DFT results

WTeS/MoSSe van der Waals heterostructure by r²SCAN+rVV10 with HSE06 band edges (remark: this method failed a lab check: barrier for holes) => valence band offset E<sub>v</sub>(bottom layer) − E<sub>v</sub>(top layer) 0.424 eV
rhombohedral Ba<sub>3</sub>O<sub>6</sub>RhSr in R-3c, T = 600 K by r²SCAN => phonon frequency below which 50% of the heat is carried for a grain size of 100 nm 63 cm^-1, phonon frequency below which 90% of the heat is carried for a grain size of 100 nm 199 cm^-1
orthorhombic Mg<sub>4</sub>NiY in Pmma by r²SCAN => C11 68.8 GPa, C12 50.5 GPa, C13 33.0 GPa, C22 67.2 GPa, C23 38.1 GPa, C33 92.5 GPa
orthorhombic B<sub>4</sub>Ni<sub>2</sub>Ti in Immm by r²SCAN => volume 8.2 Å3/atom